Computed values

At the PET-OMAD-S (machine-learned potential) level, Ba$_2$Ru$_2$N$_3$F$_3$ [Fmm2] shows a cell volume of 746.0 Å³, a number of atoms in the cell of 40 and a volume per atom of 18.65 Å³.
At the HSE06+D3(BJ) level, LuHBr$_2$ [P6$_3$/mmc] shows a cell volume of 161.8 Å³ and a number of atoms in the cell of 8.
According to r2SCAN+rVV10, GaTh$_4$Se$_3$ [Pm-3m] has a cell volume of 212.6 Å³ and a number of atoms in the cell of 8.
According to PBEsol+U, MgO [F-43m] has a cell volume of 95.70 Å³ and a number of atoms in the cell of 8.